Simulation summary

Calculations on monoclinic Co1 Ge1 Ni1 S4 (space group Cm) with PBEsol yield a unit cell volume (Z = 2) of 228.3 Å³.
Calculations on orthorhombic Au6 Hg2 Pt3 Zn1 (space group Cmm2) with r²SCAN+D3(BJ) yield a unit cell volume (24 atoms) of 405.1 Å³.
Calculations on monoclinic Cd1 O4 Pb1 Zn1 (space group P2/m) with r2SCAN yield a volume of the conventional unit cell (14 atoms) of 180.0 Å³.
Calculations on tetragonal Se1 Si1 Zr1 (space group P4/nmm) with r²SCAN+rVV10 yield a cell volume V (Z = 2) of 111.3 Å³ and a volume per atom of 18.55 Å³.
With r²SCAN+rVV10, we obtain for monoclinic As1 S2 (space group C2) a volume of the conventional unit cell of 563.3 Å³ and a number of atoms in the cell of 24.
With SG4, we obtain for CoAl2 (space group P4/mmm) a volume of the unit cell of 43.66 Å³ and a number of atoms in the cell of 3.
With r2SCAN, we obtain for Hf2WC3 (space group C2/m) a unit-cell volume of 278.6 Å³, a number of formula units Z of 4 and a volume per atom of 11.61 Å³.
With PBEsol, we obtain for trigonal N4 V1 W3 (space group P3m1) a unit cell volume (8 atoms) of 90.29 Å³.
With r2SCAN, we obtain for hexagonal Ba1 Cu2 (space group P6/mmm) a unit cell volume (3 atoms) of 73.70 Å³.
Calculations on monoclinic Li1 Mo2 O4 (space group P2/m) with r²SCAN+U yield a volume of the conventional unit cell of 83.93 Å³ and a number of atoms in the cell of 7.
With rev-vdW-DF2, we obtain for orthorhombic Te5 Zr1 (space group Cmcm) a cell volume of 804.5 Å³ and a number of atoms in the cell of 24.
With WC, we obtain for trigonal Ba1 Ge1 Si1 Sr1 Zn2 (space group P3m1) a cell volume V of 148.2 Å³, a number of formula units Z of 1 and a volume per atom of 24.70 Å³.
Calculations on ZnSnAs2 (space group R3m) with r2SCAN yield a volume of the unit cell (hexagonal axes, 12 atoms) of 303.6 Å³.
Calculations on triclinic Al1 As2 Ga1 In1 Sb1 (space group P1) with r2SCAN yield a unit cell volume of 319.2 Å³ and a number of formula units Z of 2.
Calculations on hexagonal Al1 Ga2 Sb3 (space group P63mc) with PBE+D4 yield a unit cell volume of 348.7 Å³ and a number of atoms in the cell of 12.
Calculations on rhombohedral Al1 As2 Ga2 Sb5 (space group R3m) with PBEsol yield a unit cell volume (hexagonal axes) of 917.8 Å³, a number of atoms in the cell of 30 and a volume per atom of 30.59 Å³.